| compound | symmetry | functional | mean distance from Cu to its 8 nearest neighbours [Å] |
|---|---|---|---|
| CuPt₂NiAl₄ | Pmmm | r2SCAN | 2.562 |